## B<sub>12</sub>Ta<sub>5</sub> (P6/mmm)
DFT (PBE) results
magnetization M: 0.00 μB/atom

## LiZn4P3 (R-3m)
r2SCAN meta-GGA results
magnetization M: 0.00 μB/atom

## Ca<sub>2</sub>O<sub>4</sub>V (Pnma)
r2SCAN+U results
remark: the magnetic order is undecided
magnetization M: 0.00 μB/atom

## Al<sub>3</sub>Ga<sub>2</sub>OsTh<sub>3</sub> (P-62m)
r2SCAN meta-GGA results
magnetization M: 0.00 μB/atom

## K3Hg2In3O8 (P-1)
r2SCAN meta-GGA results
magnetization M: 0.00 μB/atom

## AgKPt (P4/mmm)
r2SCAN meta-GGA results
remark: the magnetic order is undecided
magnetization M: 0.11 μB/atom

## Mo<sub>2</sub>NSc (P4/nmm)
r2SCAN meta-GGA results
magnetization M: 0.00 μB/atom

## AlAs<sub>2</sub>Cs<sub>2</sub>Li (Ibam)
DFT (PBEsol) results
magnetization M: 0.00 μB/atom

## AuRb<sub>3</sub>Sn<sub>4</sub> (Pmmn)
r2SCAN+rVV10 results
magnetization M: 0.00 μB/atom

## AgCl<sub>6</sub>IrK<sub>2</sub> (P-3m1)
r2SCAN+rVV10 results
magnetization M: 0.00 μB/atom

## BaMgO<sub>5</sub>Tb<sub>2</sub> (Pnma)
r2SCAN meta-GGA results
remark: 4f moments left out
magnetization M: 0.00 μB/atom

## AuCTa<sub>2</sub> (P6<sub>3</sub>/mmc)
r2SCAN meta-GGA results
magnetization M: 0.00 μB/atom

## AgB<sub>2</sub>O<sub>6</sub>Pa (R-3)
r2SCAN meta-GGA results
magnetization M: 0.00 μB/atom

## BaMnO<sub>6</sub>Tc<sub>2</sub> (R3)
r2SCAN+U results
magnetization M: 0.50 μB/atom

## As<sub>2</sub>Cs<sub>2</sub>Pt (Cmcm)
B3LYP results
magnetization M: 0.00 μB/atom

## Cu<sub>3</sub>Lu<sub>4</sub>O<sub>12</sub>Zn (Pm)
r2SCAN meta-GGA results
remark: the magnetic order is undecided
magnetization M: 0.05 μB/atom

## Ge<sub>2</sub>Li<sub>3</sub>Pd<sub>2</sub>Zn (P-4m2)
r2SCAN meta-GGA results
magnetization M: 0.00 μB/atom

## BaPb<sub>4</sub>Se<sub>5</sub> (I4/mmm)
r2SCAN+rVV10 results
magnetization M: 0.00 μB/atom

## CoLi<sub>2</sub>O<sub>4</sub>Tc (C2)
r2SCAN+U results
magnetization M: 0.38 μB/atom

## Y2Sc3O7 (C2/m)
DFT (PBE) results
magnetization M: 0.00 μB/atom

## AsMnRu (Ima2)
r2SCAN meta-GGA results
magnetization M: 1.36 μB/atom
experiment: AsMnRu (Fe2P type, P-62m): saturation moment per atom 1.3 μB

## KMoO<sub>6</sub>V (Cc)
DFT (PBEsol) results
magnetization M: 0.00 μB/atom

## NaCl-type ClCu
r2SCAN+rVV10 results
magnetization M: 0.00 μB/atom

## GeLi<sub>2</sub>NiO<sub>4</sub> (Imma)
r2SCAN meta-GGA results
magnetization M: 0.00 μB/atom